compound & symmetry & system & method & remark & result \\
\hline
WGe2 & P6222 & - & PBEsol & - & electronic DOS in a window of about ±0.4 eV centered on the Fermi energy 0.315 states/eV per atom; maximum phonon frequency at Γ (simulation cell) 252.1 cm⁻¹ \\
WMnPd$_{14}$ & P4/mmm & - & r²SCAN+rVV10 & - & electronic DOS in a window of about ±0.4 eV centered on the Fermi energy 0.957 states/eV per atom; spin polarisation of the electronic states near the Fermi level -2.51 %; largest local spin magnetic moment μ$_{spin}$ 4.215 μB \\
Ge$_{2}$SiC & Pm & neutral interstitial C (C$_\text{i}$), 24-atom cell & LDA & - & electronic DOS in a window of about ±0.4 eV centered on the Fermi energy 0.136 states/eV per atom \\
rock-salt zirconium mononitride & Fm$\bar{3}$m & neutral interstitial H (H$_\text{i}$), 32-atom cell & r2SCAN & - & electronic DOS in a window of about ±0.4 eV centered on the Fermi energy 0.300 states/eV per atom \\
Sc4HfTiIr6 & C2/m & -1% biaxial strain in the (100) plane & r²SCAN+SOC & - & electronic DOS in a window of about ±0.4 eV centered on the Fermi energy 0.470 states/eV per atom \\
ordered Hf$_{0.25}$Zr$_{0.75}$Co & Pmmm & neutral Co antisite on the Zr site (Co$_\text{Zr}$) (site 1 of 2), 32-atom cell & r²SCAN+rVV10 & - & electronic DOS in a window of about ±0.4 eV centered on the Fermi energy 0.505 states/eV per atom; spin polarisation of the electronic states near the Fermi level 55.54 %; total spin magnetic moment of the cell 17.61 μB; largest local spin magnetic moment μ$_{spin}$ 2.140 μB \\
BaAg$_{2}$Sn$_{3}$ & P6/mmm & - & r2SCAN & - & electronic DOS in a window of about ±0.4 eV centered on the Fermi energy 0.373 states/eV per atom \\
PdCuAl2 & P4/mmm & neutral Pd vacancy, 32-atom cell & HSE06 & - & electronic DOS in a window of about ±0.4 eV centered on the Fermi energy 0.179 states/eV per atom \\
calcium digermanide & P$\bar{3}$m1 & neutral Ge vacancy (V$_\text{Ge}$) (site 3 of 4), 36-atom cell & vdW-DF3-opt1 & - & electronic DOS in a window of about ±0.4 eV centered on the Fermi energy 0.227 states/eV per atom \\
ordered Sr$_{2}$PtCd$_{3}$Al$_{0.5}$Ga$_{3.5}$ & I$\bar{4}$2m & - & MS1 & - & electronic DOS in a window of about ±0.4 eV centered on the Fermi energy 0.436 states/eV per atom \\
HfNiAuAl & P$\bar{3}$m1 & - & optB88-vdW & - & electronic DOS in a window of about ±0.4 eV centered on the Fermi energy 0.470 states/eV per atom \\
RuIr$_{3}$ & P4/mmm & Au incorporated on the Ir sublattice (Au$_\text{Ir}$) (next to 8 Ir and 4 Ru), 1 in 24 & HSE06 & - & electronic DOS in a window of about ±0.4 eV centered on the Fermi energy 0.712 states/eV per atom \\
D019 Fe$_{3}$Ge & P6$_{3}$/mmc & Mn incorporated on the Ge sublattice (Mn$_\text{Ge}$), 1 in 6 & BEEF-vdW & doubtful & electronic DOS in a window of about ±0.4 eV centered on the Fermi energy 0.805 states/eV per atom; spin polarisation of the electronic states near the Fermi level -14.78 %; total spin magnetic moment of the cell 33 μB; largest local spin magnetic moment μ$_{spin}$ 3.056 μB \\
Pd$_{2}$Co$_{5}$NiGe$_{4}$ & Fmm2 & - & MGGAC & - & electronic DOS in a window of about ±0.4 eV centered on the Fermi energy 0.366 states/eV per atom; spin polarisation of the electronic states near the Fermi level -34.62 %; largest local spin magnetic moment μ$_{spin}$ 1.550 μB \\
Ge2Sn5Si & Cmm2 & - & r2SCAN & - & electronic DOS in a window of about ±0.4 eV centered on the Fermi energy 0.101 states/eV per atom; maximum phonon frequency at Γ (simulation cell) 342.6 cm⁻¹; ΔH$_{mix}$ relative to GeSi$_{3}$ (Cmme) and GeSn$_{3}$ (Cmme) 45.12 meV per atom \\
ordered ReSTe$_{0.5}$Se$_{0.5}$ & Imm2 & 1 + 1 superlattice & AM05 & - & electronic DOS in a window of about ±0.4 eV centered on the Fermi energy 0.131 states/eV per atom \\
Al$_{3}$Ga$_{3}$N$_{5}$As & P3m1 & - & HLE17 & - & electronic DOS in a window of about ±0.4 eV centered on the Fermi energy 0.092 states/eV per atom \\
ScHf$_{2}$Ru$_{9}$ & R$\bar{3}$m & - & PBEsol & - & electronic DOS in a window of about ±0.4 eV centered on the Fermi energy 1.178 states/eV per atom \\
Sr$_{4}$Pd$_{5}$Zn$_{3}$ & P$\bar{6}$m2 & In incorporated on the Zn sublattice (In$_\text{Zn}$) (site 2 of 2), 1 in 9 & HSE06 & - & electronic DOS in a window of about ±0.4 eV centered on the Fermi energy 0.332 states/eV per atom \\
Mg$_{5}$Au$_{3}$ & I4/mcm & Zn incorporated on the Au sublattice (Zn$_\text{Au}$) (next to 10 Mg), 16.7% Zn & M11-L & doubtful & electronic DOS in a window of about ±0.4 eV centered on the Fermi energy 0.222 states/eV per atom \\
Sr2SnSiGe & Pm & - & vdW-DF3-opt2 & - & electronic DOS in a window of about ±0.4 eV centered on the Fermi energy 0.393 states/eV per atom; ΔH$_{mix}$ relative to Sr$_{2}$SnGe$_{2}$ (Cmmm) and Sr$_{2}$SnSi$_{2}$ (Cmmm) 3.206 meV per atom \\
Sc$_{2}$RuNi & Fm$\bar{3}$m & - & HSE06 & - & electronic DOS in a window of about ±0.4 eV centered on the Fermi energy 0.325 states/eV per atom \\
Cu2GeSe3 & Cm & P substituting for Ge, 1 in 5 & HSE06 & - & electronic DOS in a window of about ±0.4 eV centered on the Fermi energy 0.148 states/eV per atom \\
HfCuGaAl & Pmmm & In incorporated on the Ga sublattice (In$_\text{Ga}$), 1 in 8 & r2SCAN & - & electronic DOS in a window of about ±0.4 eV centered on the Fermi energy 0.336 states/eV per atom \\